formula	space group	theory	magnetic moment per atom [μB per atom]
W2RuIr9	P4/mmm	r²SCAN	0.00
WPoO6	R-3	r2SCAN+U	0.00